DFT results

With optB86b-vdW, we obtain for FePd3Co3Al (P-4m2) (remark: another spin order may be lower) a total magnetic moment of 7.98 μB per formula unit.

With r2SCANh, we obtain for Ga26BiAs27 (F-43m) a total magnetic moment of 0.00 μB per formula unit.

Calculations on SrGaC3 (P6/mmm) with r²SCAN yield a total magnetic moment of 0.00 μB per formula unit.

Calculations on KGaTe2 (C2/c) with r2SCAN+rVV10 yield a total magnetic moment of 0.00 μB per formula unit.

Calculations on TiAs (Fm-3m) with r²SCAN yield a total magnetic moment of 0.00 μB per formula unit.

With r²SCAN, we obtain for Sc3Co2Si3 (Cmcm) (remark: the magnetic order is undecided) a total magnetic moment of 0.00 μB per formula unit.

With HSE06, we obtain for BiAlIrO6 (P312) a total magnetic moment of 0.00 μB per formula unit.

With r2SCAN+rVV10, we obtain for SrCaAs2O7 (C2) a total magnetic moment of 0.00 μB per formula unit.

With r²SCAN, we obtain for Ge2Te (Cmcm) a total magnetic moment of 0.00 μB per formula unit.

With PBE, we obtain for LaScAl2O6 (C2/c) a total magnetic moment of 0.00 μB per formula unit.

Calculations on Sn2TaF9 (P-3m1) with HSE06 yield a total magnetic moment of 0.00 μB per formula unit.

Calculations on Cs2KMn2O4 (Cmcm) with r²SCAN (remark: another spin order may be lower) yield a total magnetic moment of 7.00 μB per formula unit.

With r2SCAN+U, we obtain for CuCoAl2O6 (R3) a total magnetic moment of 0.00 μB per formula unit.

Calculations on MnFe4Pt3 (Pm) with PBEsol yield a total magnetic moment of 0.00 μB per formula unit.

Calculations on Y4As2O (I4/mmm) with r²SCAN yield a total magnetic moment of 0.00 μB per formula unit.

Calculations on FeCl4 (Cmmm) with rVV10 yield a total magnetic moment of 0.00 μB per formula unit.

Calculations on ZnMo2Re2S8 (Imm2) with r2SCAN+rVV10 yield a total magnetic moment of 0.00 μB per formula unit.

With r²SCAN, we obtain for PbF2 (P63/mmc) a total magnetic moment of 0.00 μB per formula unit.

Calculations on Ag7O4 (R-3m) with r²SCAN yield a total magnetic moment of 0.00 μB per formula unit.

Calculations on Rb2Pd3Se4 (Fddd) with r2SCAN+rVV10 yield a total magnetic moment of 0.00 μB per formula unit.

Calculations on CaZrV2O8 (I-4m2) with PBE+U yield a total magnetic moment of 0.00 μB per formula unit.

Calculations on Ni2NbAl (Fm-3m) with MS2 yield a total magnetic moment of 0.00 μB per formula unit.

Calculations on Ti3Sn2O10 (Cmm2) with HSE06 yield a total magnetic moment of 0.00 μB per formula unit.

With r2SCAN+rVV10, we obtain for La4Ga2Sn5 (P2/m) a total magnetic moment of 0.00 μB per formula unit.

With HSE06, we obtain for Fe9Al2Ga (C2/c) (remark: doubtful: the cells may be in different spin or electronic states, so their differences needn't come from the stated change; another spin order may be lower) a total magnetic moment of 24.11 μB per formula unit.

With r²SCAN, we obtain for Mn3Ge (P42/n) a total magnetic moment of 0.00 μB per formula unit.

With r²SCAN, we obtain for TiTaMo (I4mm) a total magnetic moment of 0.00 μB per formula unit.

Calculations on Sr5O4 (Pmmn) with r²SCAN yield a total magnetic moment of 0.00 μB per formula unit.

With r²SCAN, we obtain for Rh2Al9 (P21/c) a total magnetic moment of 0.00 μB per formula unit.

With PBEsol, we obtain for Tl2OsCl3Br3 (Fmm2) (remark: another spin order may be lower) a total magnetic moment of 2.00 μB per formula unit.

Calculations on ScPt2Si (Cmcm) with r²SCAN yield a total magnetic moment of 0.00 μB per formula unit.

With r²SCAN, we obtain for Pt2AgZn (P4/mmm) a total magnetic moment of 0.00 μB per formula unit.